DFT results

crystal & space group & functional & remark & result \\
\hline
Pd3NiSiGe3 & Pm & PBEsol & - & unit-cell volume 118.9 Å³; number of formula units Z 1 \\
Ba1 Mo1 O6 Sn1 & P-1 & r²SCAN & - & unit-cell volume (Z = 8) 1069 Å³; volume per atom 14.85 Å³ \\
Na3Li4Sn2 & P-3m1 & r²SCAN & - & unit-cell volume (Z = 1) 197.2 Å³; volume per atom 21.91 Å³ \\
C3 Hf1 Nb1 W1 & P3m1 & MACE-MPA-0 (machine-learned potential) & - & unit-cell volume (6 atoms) 68.02 Å³; volume per atom 11.34 Å³ \\
Al1 Cu1 Rh1 & Fmmm & SCAN & - & unit-cell volume (24 atoms) 321.6 Å³; volume per atom 13.40 Å³ \\
SiGe9 & I-4m2 & r²SCAN0 & - & unit-cell volume 442.3 Å³; number of atoms in the cell 20; volume per atom 22.11 Å³ \\
rock-salt LiCl & Fm-3m & vdW-DF2 & - & unit-cell volume (Z = 4) 140.5 Å³ \\
MnSbO4 & P2/c & SevenNet-0 (machine-learned potential) & - & unit-cell volume (12 atoms) 138.4 Å³; volume per atom 11.54 Å³ \\
Ag2 Cd1 Ge1 Se2 Te2 & P1 & PBEsol & - & unit-cell volume (16 atoms) 459.4 Å³; volume per atom 28.72 Å³ \\
Ag1 Al1 Sr2 & P21/m & PET-OMat-S (machine-learned potential) & doubtful: it relaxed to a cell whose proportions differ from the given one's by over 8% & unit-cell volume (8 atoms) 266.1 Å³ \\
Ge1 Hf2 Si1 Te8 & Pmmm & PET-OMAD-S (machine-learned potential) & - & unit-cell volume 362.4 Å³; number of atoms in the cell 12 \\
O6 Os1 Ti2 & P42/mnm & r²SCAN & - & unit-cell volume (18 atoms) 190.4 Å³ \\